With r2SCAN+rVV10, we obtain for Rb2MgBr4 (space group I4/mmm) a unit-cell volume (Z = 2) of 467.3 Å³.